DFT results

r²SCAN+rVV10 gives CsH (space group Pm-3m) an E_above_hull of 0.0 meV/atom, an atomization energy per atom of 1.86 eV atom⁻¹ and a calculated density of 4.17 g/cm^3. When CsH (Fm-3m) is measured, the cohesive energy is 82.7 kcal/mol (298 K). When CsH (rock salt, Fm-3m) is measured, the density is 3.41 g/cm³ (X-ray density).
HSE06 gives rocksalt AmTe a calculated bandgap of 0.00 eV.
r²SCAN predicts that full-Heusler Pd2MnSn has an average linear thermal expansion coefficient at 300 K of 16.0 ppm/°C, a mean αL (300–1000 K) of 16.4 ppm/°C, a full-QHA average linear expansion coefficient α at 300 K of 18.1 ppm/°C, an electronic thermal expansion coefficient αel of 0.1 ppm/°C, a mode-averaged Grüneisen parameter ⟨γ⟩ at T = 300 K of 2.66 and a thermal pressure coefficient γV at 300 K of 6.6 MPa/K.
r²SCAN+rVV10 predicts that La2Ru2I (space group P6_3/mmc, #194) has a Js of 0.10 T and a spin polarization at the Fermi level of 4 %.
r²SCAN gives Nb8Al (space group Fmmm) a shear modulus of 48.9 GPa, a Young's modulus of elasticity of 134 GPa, a ν of 0.37, a calculated density of 7.98 g/cm^3, an incompressibility K of 170 GPa and a universal elastic anisotropy index of 0.06.
PET-MAD-S 1.6 (machine-learned potential) gives a neutral V_Au center in ScAu2Al (space group Fm-3m, #225) (32-atom supercell, elemental reference states) a formation energy E_f of 1.05 eV.
HSE06 gives Si on Hf's site next to Y on Hf's site in monoclinic HfO2 (space group P21/c) (remark: some electrons of Si_Hf–Y_Hf(-3) may be the host's own; some electrons of Si_Hf(-2) may be the host's own) a pairing energy for Si_Hf′′ + Y_Hf′ → (Si_Hf–Y_Hf)′′′ (energy cost of separating the pair) of -0.15 eV.
WC gives Hf2Ti3NbN6 (space group P-3m1, #164) an electronic density of states near the Fermi level (within about 0.4 eV) of 0.410 states/eV per atom.
r²SCAN+rVV10 gives C6H5AlO6P2 (space group P2_1/c, #14) an incompressibility K of 26.5 GPa.
r²SCAN+rVV10 gives C22H24O2 (space group P-1, #2) a closest C–H contact distance of 1.08 Å, a closest C–O contact distance of 1.23 Å and a first-neighbor distance r(C–C) of 1.38 Å.
r²SCAN+rVV10 with HSE06 band edges predicts that a V_Se center in Zr2Se3S (space group Pmn2_1, #31) (Wyckoff position 2a at (0, 0.75, 0.37), chemical potentials most favourable to the defect) (remark: further charges may be stable) has an E_f(q = +2, EF = E_VBM) of 0.43 eV and an E_f(q = +1, EF = E_VBM) of 1.43 eV.
r²SCAN predicts that the (100) surface plane of Zr6AuBi (space group Pm-3, #200) (terminated by half a plane of Zr over Zr2Bi) has a work function Φ of 3.33 eV.
r²SCAN predicts that amorphous Zr51Ca28Ti16P5 (remark: a learned potential made the glass; the alloy has partly unmixed; this method failed its lab check) has a total thermal conductivity at 100 K of 1.57 W/(m K), a total thermal conductivity at 150 K of 2.22 W/(m K), a total thermal conductivity at 200 K of 2.84 W/(m K), a total thermal conductivity at 250 K of 3.46 W/(m K), a total thermal conductivity at 400 K of 5.30 W/(m K) and a total thermal conductivity at 500 K of 6.53 W/(m K).
r²SCAN predicts that Ni2BeSi2 (space group P-3m1, #164) has an incompressibility of 187 GPa.
HSE06 predicts that the (110) surface plane of AuSbTe (space group C2/c, #15) (12.6 Å thin film) has a calculated minimum direct band gap of 0.758 eV.
r²SCAN gives Ca2RhCuGa (space group Imm2, #44) a reflectivity for light of wavelength 450 nm of 50 %, a reflectivity for light of wavelength 550 nm of 54 %, a reflectivity for light of wavelength 633 nm of 52 % and a reflectivity for light of wavelength 650 nm of 53 %.